DFT results

formula & symmetry & theory & nearest neighbours (Ni–Te) [Å] & nearest neighbours (Bi–Ni) [Å] \\
\hline
BiNi$_2$Te$_2$ & R-3m & r²SCAN+rVV10 & 2.48 & 2.82 \\